DFT results

formula  symmetry  method  real relative permittivity (n² − k²) at 633 nm  ε2 at 633 nm
Nb2Ni2In  P42/mnm  r2SCAN meta-GGA  1.9  30
orthorhombic Sr₃Au₃Sn₂  Cmcm  r2SCAN meta-GGA  -0.84  16
rhombohedral In₄Bi₃  R3̄  r²SCAN+rVV10  -20  32
hexagonal Mg₂Zn₃Sn  P6₃/mmc  r2SCAN meta-GGA  -19  37
hexagonal Y₃Mg₃Ag₂Zn  P6̄2m  r2SCAN meta-GGA  -11  16
tetragonal BaCa₄Ge₃  P4/mmm  r2SCAN meta-GGA  10  8.6
rhombohedral YMg₂Au₄Sn  R3̄m  r2SCAN meta-GGA  -8.5  22
tetragonal ScV₂O₄  I4₁/amd  r²SCAN+U  4.6  0.06